First-principles data

With GGA-PBEsol, we obtain for Ba3Fe3Si2TaO14 in P321 (spins up-up-down) a highest spin magnetic moment among all atomic sites of 3.874 μB and a relative energy ΔE (FM start = 0) of -56.66 meV per Fe atom.
Calculations on C₁₄H₁₆N₂OS in P2₁ with HSE yield a calculated energy band gap of 3.70 eV.
With r2SCAN+rVV10, we obtain for ordered Cs₀.₅Li₀.₅BBr₄ in R3̄ an energy above the convex hull of 15 meV atom⁻¹, an atomisation energy per atom of 3.26 eV per atom and a ρ of 4.03 g/cm³.
With HSE06 + spin-orbit coupling, we obtain for an In₀.₁₂₅Al₀.₈₇₅As₀.₁₂₅Sb₀.₈₇₅/AlSb heterostructure on InAs(001) a conduction band offset (AlSb relative to In₀.₁₂₅Al₀.₈₇₅As₀.₁₂₅Sb₀.₈₇₅) of -0.003 eV, a valence band offset (In₀.₁₂₅Al₀.₈₇₅As₀.₁₂₅Sb₀.₈₇₅ relative to AlSb) of 0.014 eV, a calculated E_g(In₀.₁₂₅Al₀.₈₇₅As₀.₁₂₅Sb₀.₈₇₅) of 1.408 eV and a calculated E_g(AlSb) of 1.419 eV.
With r²SCAN, we obtain for Ba2IrPd3Sn4 in P-4m2 a ρλ along the worst axis of 50.5 ×10⁻¹⁶ Ω m².
Calculations on HfSe₃ in Cmcm with MN12-SX yield a calculated energy band gap of 1.10 eV. In the lab, HfSe3 (ZrSe3 type, P21/m) shows an optical gap of 1.02 eV (diffuse reflectance spectroscopy).
Calculations on TiVC in I-42d with PET-MAD-S 1.6 (machine-learned potential) (remark: without LO-TO splitting) yield a highest Γ-point phonon frequency of 692 1/cm.
With r2SCAN+rVV10, we obtain for Cs2IrBr2F4 in I4/mmm a μ_0M of 0.055 T.
With r²SCAN, we obtain for Y2NiGe4 in Amm2 an occupation n_4d per Y atom of 2.2, a mean energy of the filled yttrium 4d states measured from the Fermi level of -2.70 eV, an occupation n_3d per Ni atom of 8.9, a mean energy of the filled nickel 3d states measured from the Fermi level of -2.44 eV, an occupation n_4s per Ge atom of 1.4 and a mean energy of the filled germanium 4s states measured from the Fermi level of -8.78 eV.
Calculations on Lu₄O₁₂Zr₃ in P1̄ with Boltzmann equation in r2SCAN yield an off-diagonal share of the lattice thermal conductivity at 300 K from r2SCAN Boltzmann transport of 9.94 %, a highest-to-lowest directional ratio of lattice thermal conductivity κ_l at 300 K obtained by solving the BTE with r2SCAN force constants of 1.37, a lowest directional κ_L at 300 K (r2SCAN) of 4.13 W/mK, an average phonon broadening relative to mode frequency at 300 K from the BTE with the r2SCAN functional of 2.43 % and a lattice thermal conductivity (κ_xx + κ_yy + κ_zz)/3 at 300 K (r2SCAN, BTE) of 4.91 W/mK.
With r²SCAN, we obtain for SrGa2Si2 in Pnma (no spin) a ρ of 4.31 g/cm³, an atomisation energy per atom of 3.68 eV per atom and a N(E_F) of 0.135 per eV per atom.
With r²SCAN, we obtain for CGe₃La₅ in P6₃/mcm a mean energy of the filled germanium 4p states measured from the Fermi level of -1.24 eV, an occupation n_2p per C atom of 3.2 and a mean energy of the filled carbon 2p states measured from the Fermi level of -1.30 eV.